Calculated properties

Q: What does DFT (r2SCAN) give for trigonal Be1 H1 Sb1 Sr1 (P3m1)?
A: The magnetic moment is 0.00 μB per formula unit.

Q: What does r2SCANh give for orthorhombic Ag2 Ca1 Se4 Si1 (I222)?
A: The magnetic moment is 0.00 μB per formula unit.

Q: What does DFT (r2SCAN) give for NaAlTe2 (I-42d)?
A: The magnetic moment is 0.00 μB per formula unit.

Task: estimate the r2SCAN+rVV10 result for rhombohedral Cl1 H2 Ho1 (R-3m) (remark: 4f moments left out).
Answer: magnetic moment 0.00 μB per formula unit

Q: What does DFT (r2SCAN) give for trigonal Al1 B1 O3 (P-3m1)?
A: The magnetic moment is 0.00 μB per formula unit.

Task: estimate the DFT (r2SCAN) result for tetragonal C1 Mg1 Sc2 Ti1 (P4/mmm).
Answer: magnetic moment 0.00 μB per formula unit

Q: What does DFT (r2SCAN) give for hexagonal Cr1 Ge1 O4 Rb1 (P6<sub>3</sub>)?
A: The magnetic moment is 0.00 μB per formula unit.

Task: estimate the DFT (r2SCAN) result for Sn7Nb4O24 (P2/m).
Answer: magnetic moment 0.00 μB per formula unit

Task: estimate the r2SCAN+U result for CuMgCoO3 (P4/nmm).
Answer: magnetic moment 2.00 μB per formula unit

Q: What does r2SCAN+rVV10 give for monoclinic Te3 Zr1 (P2<sub>1</sub>/m)?
A: The magnetic moment is 0.00 μB per formula unit.

Q: What does DFT (r2SCAN) give for triclinic Ac4 Lu3 O12 Y1 (P-1)?
A: The magnetic moment is 0.00 μB per formula unit.

Task: estimate the DFT-PBEsol result for orthorhombic Co3 Fe2 Ni1 (Pmm2) (remark: another spin order may be lower).
Answer: magnetic moment 10.42 μB per formula unit

Q: What does DFT (r2SCAN) give for tetragonal Co1 Ni1 P1 Si1 (P4/nmm)?
A: The magnetic moment is 0.00 μB per formula unit.

Task: estimate the r2SCAN+D4 result for monoclinic Al2 Te3 (C2/m).
Answer: magnetic moment 0.00 μB per formula unit

Q: What does DFT-PBE give for CuSiNS (Pca21)?
A: The magnetic moment is 0.00 μB per formula unit.

Task: estimate the DFT (r2SCAN) result for orthorhombic Co2 Ru1 Sc6 (Immm).
Answer: magnetic moment 0.12 μB per formula unit